First-principles data

Ba$_2$CaSn$_2$Sb$_4$ (C2/m); r²SCAN+rVV10; optical dielectric constant (real part, 633 nm) 11; imaginary part of the dielectric function at 633 nm 12
CaGa$_2$Bi (P4/mmm); r2SCAN; optical dielectric constant (real part, 633 nm) -20; imaginary part of the dielectric function at 633 nm 23
Ba$_2$Ga$_5$Sn$_3$ (P$\bar{4}$m2); r2SCAN; optical dielectric constant (real part, 633 nm) 1.3; imaginary part of the dielectric function at 633 nm 32
SrRh (P63/mmc); r2SCAN; optical dielectric constant (real part, 633 nm) -2.8; imaginary part of the dielectric function at 633 nm 7.6
LaPd$_3$Ga$_4$ (P4/mmm); r2SCAN; optical dielectric constant (real part, 633 nm) -12; imaginary part of the dielectric function at 633 nm 13
Rh$_2$FeAl (Fm$\bar{3}$m); r2SCAN; optical dielectric constant (real part, 633 nm) 11; imaginary part of the dielectric function at 633 nm 24
BaNi$_{12}$B$_6$ (R$\bar{3}$m); r2SCAN; optical dielectric constant (real part, 633 nm) -4.8; imaginary part of the dielectric function at 633 nm 17
Ba$_2$PdAg$_3$ (Fmmm); r2SCAN; optical dielectric constant (real part, 633 nm) -2.1; imaginary part of the dielectric function at 633 nm 12
CuAmOTe (P4/nmm); r2SCAN; optical dielectric constant (real part, 633 nm) 6.9; imaginary part of the dielectric function at 633 nm 0.46
Ti6BiN (R-3m); r2SCAN; optical dielectric constant (real part, 633 nm) 4.8; imaginary part of the dielectric function at 633 nm 30
CaPd$_4$AuSn$_2$ (R$\bar{3}$m); r2SCAN; optical dielectric constant (real part, 633 nm) -1.6; imaginary part of the dielectric function at 633 nm 10
CsBeP (P4/nmm); r²SCAN+rVV10; optical dielectric constant (real part, 633 nm) 4.9; imaginary part of the dielectric function at 633 nm 1.4
BaAl$_2$Sb$_2$ (R$\bar{3}$m); r²SCAN+rVV10; optical dielectric constant (real part, 633 nm) 16; imaginary part of the dielectric function at 633 nm 7.6
LaAu$_{11}$Ga (C2/m); r2SCAN; optical dielectric constant (real part, 633 nm) -9.9; imaginary part of the dielectric function at 633 nm 15
RhUS$_3$ (Pnma); r2SCAN; optical dielectric constant (real part, 633 nm) 6.8; imaginary part of the dielectric function at 633 nm 12
Ca$_2$PtAs$_2$ (C2/m); r2SCAN; optical dielectric constant (real part, 633 nm) 7.1; imaginary part of the dielectric function at 633 nm 12
Mg$_2$PtZn$_6$ (C2/m); r2SCAN; optical dielectric constant (real part, 633 nm) -13; imaginary part of the dielectric function at 633 nm 24
Pd$_5$Au$_5$Zn$_2$ (C2/m); r2SCAN; optical dielectric constant (real part, 633 nm) -7.5; imaginary part of the dielectric function at 633 nm 15
EuPt$_2$Si$_2$ (I4/mmm); r2SCAN; optical dielectric constant (real part, 633 nm) -8.4; imaginary part of the dielectric function at 633 nm 11
ordered CaMg$_{0.5}$Zn$_{1.5}$Pt$_2$ (P$\bar{4}$m2); r2SCAN; optical dielectric constant (real part, 633 nm) -7.7; imaginary part of the dielectric function at 633 nm 19
Ta$_2$MnCo$_9$ (P4/mmm); r2SCAN; optical dielectric constant (real part, 633 nm) 5.0; imaginary part of the dielectric function at 633 nm 33
Ta$_2$NiRh$_2$ (Cmc2$_1$); r2SCAN; optical dielectric constant (real part, 633 nm) 11; imaginary part of the dielectric function at 633 nm 18
La3Pd2Cu3 (Cmcm); r2SCAN; optical dielectric constant (real part, 633 nm) -4.7; imaginary part of the dielectric function at 633 nm 11
YTe$_2$ (Immm); r²SCAN+rVV10; optical dielectric constant (real part, 633 nm) 4.0; imaginary part of the dielectric function at 633 nm 3.3
MnAu2 (I4/mmm); r2SCAN; optical dielectric constant (real part, 633 nm) -1.6; imaginary part of the dielectric function at 633 nm 8.5
Ni3Al9Si (P63/mmc); r2SCAN; optical dielectric constant (real part, 633 nm) -20; imaginary part of the dielectric function at 633 nm 33
MgGaF$_6$ (Fm$\bar{3}$m); r2SCAN; optical dielectric constant (real part, 633 nm) 0.71; imaginary part of the dielectric function at 633 nm 0.09
VRh$_6$Pd (P4/mmm); r2SCAN; optical dielectric constant (real part, 633 nm) -29; imaginary part of the dielectric function at 633 nm 40